First-principles data

Compound	Space group	Case	Functional	Remark	Result
SnBe2SiAs4	I-4	biaxially strained by +1.6% in the (110) plane	HISS	-	lowest zone-center optical phonon frequency (negative if imaginary) 108.9 cm⁻¹
baddeleyite (ZrO2)	-	Ru on the Zr site (Ru_Zr)	r2SCAN with HSE06 band edges	further charges may be stable	no. of unpaired e⁻ (charge -4) 0.00
Cu2Pd9Sb	P4/mmm	-	r²SCAN	-	spectral reflectance R(λ) at 450 nm 60 %; spectral reflectance R(λ) at 550 nm 63 %; spectral reflectance R(λ) at 633 nm 66 %; spectral reflectance R(λ) at 650 nm 67 %
Bi2La3Se	P-3m1	-	r2SCAN+rVV10	-	modulus of elasticity in shear 33.3 GPa; Young's modulus E 84.1 GPa; transverse contraction ratio 0.26; density 7.55 g/cm³; B 59.3 GPa; Ranganathan–Ostoja-Starzewski anisotropy index 1.8
InScBa2S5	Cmc21	-	r2SCAN+rVV10	-	energy above the convex hull 14 meV per atom; cohesive energy per atom 4.95 eV atom⁻¹; density 4.30 g/cm³
Cu3Pd4Ge (1 1 4) surface	I4/mmm	-	r²SCAN	-	vacuum work function 4.82 eV
PrP3O9	C2221	-	r2SCAN shifted to the HSE06 gap	-	n (E ∥ a, λ = 589 nm) 1.64; n (E ∥ b, λ = 589 nm) 1.63; refractive index along the c axis at 589 nm 1.60
IrBa2O5	Pnma	-	r2SCAN shifted to the HSE06 gap	-	n (E ∥ a, λ = 589 nm) 3.01; n (E ∥ b, λ = 589 nm) 3.04; refractive index along the c axis at 589 nm 2.85
GdHgGa	P63/mmc	-1% uniaxial strain along [1-100]	GGA-PBEsol	-	V/N 21.8 Å³ per atom
ZrFe5	F-43m	-	DFT-LDA	doubtful: it includes the strain energy of another functional's geometry	formation energy -0.08 eV atom⁻¹
V2WTaS8	Pmm2	-	rVV10	-	bulk elastic modulus 53 GPa
P-43m Cu3NbSe4(100) on I-42m Cu2CdSnS4(001)	-	-	r2SCAN+rVV10	-	minimum interfacial distance 2.28 angstrom